- Ba4GaTaO8 in Cmmm, at 600 K: r²SCAN frequency below which heat is carried (50%) 52 cm-1, frequency below which heat is carried (90%) 280 cm-1
- YBO3 (yttrium orthoborate) in No. 63, at T = 600 K: r²SCAN frequency below which heat is carried (50%) 81 cm-1, frequency below which heat is carried (90%) 257 cm-1
- B2 Ga1 O6 Sc1 in No. 148, at T = 600 K: r²SCAN frequency below which heat is carried (50%) 115 cm-1, frequency below which heat is carried (90%) 298 cm-1
- F1 O3 Se1 Tm1 in No. 14, at T = 600 K: r²SCAN frequency below which heat is carried (50%) 51 cm-1, frequency below which heat is carried (90%) 251 cm-1
- barium terbium nickel oxide (BaTb2NiO5) in No. 71, at T = 300 K: r2SCAN+U frequency below which heat is carried (50%) 65 cm-1, frequency below which heat is carried (90%) 270 cm-1
- strontium chromium protactinium sulfide (Sr2CrPaS6) in No. 14, at T = 300 K: r²SCAN frequency below which heat is carried (50%) 39 cm-1, frequency below which heat is carried (90%) 106 cm-1
- nickel gallium telluride (NiGa2Te4) in No. 1, at T = 600 K: r2SCAN+rVV10 frequency below which heat is carried (50%) 35 cm-1, frequency below which heat is carried (90%) 65 cm-1
- potassium palladium sulfide (K2PdS2) in No. 71, at T = 300 K: r²SCAN frequency below which heat is carried (50%) 68 cm-1, frequency below which heat is carried (90%) 134 cm-1
- indium gallium antimonide (In3GaSb4) in No. 215, at T = 300 K: r2SCAN+rVV10 frequency below which heat is carried (50%) 32 cm-1, frequency below which heat is carried (90%) 70 cm-1
- F1 O3 V2 in No. 63, at T = 600 K: r2SCAN+U frequency below which heat is carried (50%) 107 cm-1, frequency below which heat is carried (90%) 311 cm-1
- F1 Ho1 Se1 in No. 62, at T = 600 K: r²SCAN frequency below which heat is carried (50%) 45 cm-1, frequency below which heat is carried (90%) 128 cm-1
- CrSbSe3 (chromium antimony triselenide) in No. 62, at T = 600 K: r2SCAN+rVV10 frequency below which heat is carried (50%) 42 cm-1, frequency below which heat is carried (90%) 122 cm-1
- CuPtRhS4 in Imma, at 300 K: r²SCAN frequency below which heat is carried (50%) 56 cm-1, frequency below which heat is carried (90%) 99 cm-1
- VO(PO4) in P4/n, at 300 K: r2SCAN+rVV10 frequency below which heat is carried (50%) 81 cm-1, frequency below which heat is carried (90%) 340 cm-1
- CuCrO2 in R-3m, at 300 K: r2SCAN+U frequency below which heat is carried (50%) 112 cm-1, frequency below which heat is carried (90%) 255 cm-1
- Au1 I4 K1 O12 in No. 1, at T = 300 K: r²SCAN frequency below which heat is carried (50%) 27 cm-1, frequency below which heat is carried (90%) 149 cm-1
- pyrochlore indium digermanate, at T = 300 K: r²SCAN frequency below which heat is carried (50%) 79 cm-1, frequency below which heat is carried (90%) 374 cm-1
- rubidium sodium aluminum fluoride (Rb2NaAl3F12) in No. 11, at T = 300 K: r²SCAN frequency below which heat is carried (50%) 143 cm-1, frequency below which heat is carried (90%) 538 cm-1
- As4 Cd1 Ge2 Zn1 in No. 82, at T = 300 K: r²SCAN frequency below which heat is carried (50%) 34 cm-1, frequency below which heat is carried (90%) 97 cm-1
- HfRuTe in F-43m, at 300 K: r²SCAN frequency below which heat is carried (50%) 77 cm-1, frequency below which heat is carried (90%) 149 cm-1
- zinc iron aluminum oxide (Zn2FeAl3O8) in No. 166, at T = 600 K: r2SCAN+U frequency below which heat is carried (50%) 91 cm-1, frequency below which heat is carried (90%) 286 cm-1
- orthorhombic thulium orthoferrite, at T = 600 K: r2SCAN+U frequency below which heat is carried (50%) 60 cm-1, frequency below which heat is carried (90%) 289 cm-1
- manganese iron sulfide (MnFeS2) in No. 115, at T = 600 K: r2SCAN+rVV10 frequency below which heat is carried (50%) 56 cm-1, frequency below which heat is carried (90%) 140 cm-1
- strontium erbium oxide (SrEr2O4) in No. 62, at T = 300 K: r²SCAN frequency below which heat is carried (50%) 62 cm-1, frequency below which heat is carried (90%) 148 cm-1
- magnesium aluminum selenide (MgAl2Se4) in No. 121, at T = 600 K: r2SCAN+rVV10 frequency below which heat is carried (50%) 53 cm-1, frequency below which heat is carried (90%) 110 cm-1
- Ba3NiRu2O9 in P63/mmc, at 300 K: r2SCAN+U frequency below which heat is carried (50%) 59 cm-1, frequency below which heat is carried (90%) 176 cm-1
- rubidium lutetium selenide (RbLuSe2) in No. 166, at T = 300 K: r2SCAN+rVV10 frequency below which heat is carried (50%) 51 cm-1, frequency below which heat is carried (90%) 103 cm-1
- NaErSe2 in R-3m, at 600 K: r²SCAN frequency below which heat is carried (50%) 63 cm-1, frequency below which heat is carried (90%) 133 cm-1
- yttrium zinc sulfide (Y2ZnS4) in No. 227, at T = 600 K: r²SCAN frequency below which heat is carried (50%) 33 cm-1, frequency below which heat is carried (90%) 90 cm-1
- B2 Mn1 O6 Ti1 in No. 148, at T = 600 K: r2SCAN+U frequency below which heat is carried (50%) 105 cm-1, frequency below which heat is carried (90%) 301 cm-1
- potassium cadmium oxide (K6CdO4) in No. 186, at T = 300 K: r²SCAN frequency below which heat is carried (50%) 36 cm-1, frequency below which heat is carried (90%) 95 cm-1
- In1 Mg2 O6 Sb1 in No. 146, at T = 600 K: r²SCAN frequency below which heat is carried (50%) 72 cm-1, frequency below which heat is carried (90%) 144 cm-1